Q: What does r2SCAN meta-GGA give for chalcocyanite (copper(II) sulfate)?
A: The mean Bader basin volume V_Bader of Cu is 9.3 Å^3, the mean Bader basin volume V_Bader of S is 3.5 Å^3 and the mean Bader basin volume V_Bader of O is 13.8 Å^3.

Q: What does r²SCAN+rVV10 give for UNI in P4/nmm, tetragonal?
A: The mean Bader basin volume V_Bader of U is 19.1 Å^3, the mean Bader basin volume V_Bader of N is 12.0 Å^3 and the mean Bader basin volume V_Bader of I is 40.9 Å^3.

Task: estimate the r²SCAN+rVV10 result for SrCu₂Sb₂O₄Se₂ in I4/mmm, tetragonal.
Answer: mean Bader basin volume V_Bader of Sr 15.5 Å^3, mean Bader basin volume V_Bader of Cu 12.5 Å^3, mean Bader basin volume V_Bader of Sb 19.1 Å^3, mean Bader basin volume V_Bader of O 13.8 Å^3 and mean Bader basin volume V_Bader of Se 25.8 Å^3

Task: estimate the r2SCAN meta-GGA result for Dy₃Co₁₁B₄ in P6/mmm, hexagonal.
Answer: mean Bader basin volume V_Bader of Dy 14.6 Å^3, mean Bader basin volume V_Bader of Co 12.2 Å^3 and mean Bader basin volume V_Bader of B 8.3 Å^3

Q: What does r²SCAN+rVV10 give for Sr₄HgI₈ in Cm, monoclinic?
A: The mean Bader basin volume V_Bader of Sr is 20.5 Å^3, the mean Bader basin volume V_Bader of Hg is 54.0 Å^3 and the mean Bader basin volume V_Bader of I is 57.0 Å^3.

Task: estimate the r2SCAN meta-GGA result for Cu(AsF₆)F in Imma, orthorhombic.
Answer: mean Bader basin volume V_Bader of Cu 8.9 Å^3, mean Bader basin volume V_Bader of As 5.1 Å^3 and mean Bader basin volume V_Bader of F 14.4 Å^3

Task: estimate the r2SCAN meta-GGA result for CsGeON in Pca2₁, orthorhombic.
Answer: mean Bader basin volume V_Bader of Cs 33.0 Å^3, mean Bader basin volume V_Bader of Ge 8.8 Å^3, mean Bader basin volume V_Bader of O 16.9 Å^3 and mean Bader basin volume V_Bader of N 15.6 Å^3

Q: What does r2SCAN meta-GGA give for IrAu5Zn6 in C2/m?
A: The mean Bader basin volume V_Bader of Ir is 19.5 Å^3, the mean Bader basin volume V_Bader of Au is 19.4 Å^3 and the mean Bader basin volume V_Bader of Zn is 11.1 Å^3.

Task: estimate the r2SCAN meta-GGA result for HfPdPtAl in F4̄3m, cubic.
Answer: mean Bader basin volume V_Bader of Hf 12.3 Å^3, mean Bader basin volume V_Bader of Pd 19.7 Å^3, mean Bader basin volume V_Bader of Pt 25.1 Å^3 and mean Bader basin volume V_Bader of Al 8.3 Å^3

Task: estimate the r2SCAN meta-GGA result for Ce₅YN₆ in C2/m, monoclinic.
Answer: mean Bader basin volume V_Bader of Ce 18.0 Å^3, mean Bader basin volume V_Bader of Y 13.7 Å^3 and mean Bader basin volume V_Bader of N 14.9 Å^3

Q: What does r²SCAN+U give for Mg₃₀SnVO₃₂ in P4/mmm, tetragonal?
A: The mean Bader basin volume V_Bader of Mg is 4.5 Å^3, the mean Bader basin volume V_Bader of Sn is 14.8 Å^3, the mean Bader basin volume V_Bader of V is 9.5 Å^3 and the mean Bader basin volume V_Bader of O is 14.2 Å^3.

Q: What does r2SCAN meta-GGA give for Ti6NiRh5 in Immm?
A: The mean Bader basin volume V_Bader of Ti is 9.7 Å^3, the mean Bader basin volume V_Bader of Ni is 15.5 Å^3 and the mean Bader basin volume V_Bader of Rh is 20.1 Å^3.

Task: estimate the r2SCAN meta-GGA result for Ba₂AgAu₄Zn₃ in P4̄m2, tetragonal.
Answer: mean Bader basin volume V_Bader of Ba 26.0 Å^3, mean Bader basin volume V_Bader of Ag 21.4 Å^3, mean Bader basin volume V_Bader of Au 27.5 Å^3 and mean Bader basin volume V_Bader of Zn 16.1 Å^3

Task: estimate the r²SCAN+rVV10 result for Ba₂SnTeS₅ in Cmc2₁, orthorhombic.
Answer: mean Bader basin volume V_Bader of Ba 26.8 Å^3, mean Bader basin volume V_Bader of Sn 19.8 Å^3, mean Bader basin volume V_Bader of Te 26.5 Å^3 and mean Bader basin volume V_Bader of S 30.2 Å^3

Q: What does r²SCAN+rVV10 give for RbNpH2Br8 in P-1?
A: The mean Bader basin volume V_Bader of Rb is 29.6 Å^3, the mean Bader basin volume V_Bader of Np is 18.3 Å^3, the mean Bader basin volume V_Bader of H is 5.5 Å^3 and the mean Bader basin volume V_Bader of Br is 39.0 Å^3.

Q: What does r²SCAN+rVV10 give for La6Sn2Te3Se in C2/m?
A: The mean Bader basin volume V_Bader of La is 24.8 Å^3, the mean Bader basin volume V_Bader of Sn is 43.9 Å^3, the mean Bader basin volume V_Bader of Te is 43.5 Å^3 and the mean Bader basin volume V_Bader of Se is 35.9 Å^3.